Simulation summary

Q: What does DFT (r2SCAN) give for Ca2MgWO6 in R-3?
A: The calculated E<sub>g</sub> is 3.82 eV.

Q: What does hybrid DFT (HSE06) give for O8 Pb2 Ti3 in #12?
A: The calculated E<sub>g</sub> is 2.81 eV.